Compound; Symmetry; Case; Theory; Result
V2FeCo9; P4/mmm; -; r2SCAN; "mean Bader charge (V) 1.08 e; mean Bader charge (Fe) 0.32 e; mean Bader charge (Co) -0.28 e"
Li8FeCo7Ge8; No. 115; -; r2SCAN; computed band gap 0.00 eV
Ti2Ni3Zn; No. 194; -; r2SCAN; "density 7.30 g/cm³; energy above competing phases 77 meV/atom; cohesive energy 4.47 eV/atom; states at Fermi level 0.93 per eV per atom"
MnFe3Al; No. 14; -; r2SCAN; "largest atomic moment 3.32 μB; magnetisation 2.01 T; size of the spin polarisation at Fermi level 29 %; lead of parallel spins over the best other order 70 meV per magnetic atom"
MgHf4In5; No. 123; -; r2SCAN; "states at the Fermi level per eV per atom of its element (Hf 5d) 0.78; states at the Fermi level per eV per atom of its element (In 5s) 0.031; states at the Fermi level per eV per atom of its element (In 5p) 0.20"
Ba2B2O5; P21/c; -; r2SCAN; "nearest neighbours (B–O) 1.35 Å; nearest neighbours (Ba–O) 2.61 Å"
LaRhTe; No. 216; -; r2SCAN+rVV10; "rms displacement along one axis at 0 K (La) 0.034 Å; rms displacement along one axis at 0 K (Rh) 0.048 Å; rms displacement along one axis at 0 K (Te) 0.036 Å"
PdCuTe4; No. 10; -; PBEsol; bulk modulus 71 GPa
Ag3Zn3Ga2; C2/m; (010) surface, 6.8 Å film; r2SCAN; density of states within about 0.2 eV of the Fermi level 0.257 states/eV per atom
Y4CCl6; No. 55; -; r2SCAN+rVV10; volume 26.7 Å³ per atom
CrRu2; No. 8; -; r2SCAN; "electrons per atom (filled shells, Cr 3d) 4.9; band centre from the Fermi level (filled shells, Cr 3d) -2.13 eV; electrons per atom (filled shells, Ru 4d) 7.2; band centre from the Fermi level (filled shells, Ru 4d) -2.99 eV"
C13H10Br2N2; C2/c; -; r2SCAN+rVV10; energy of formation 0.09 eV per atom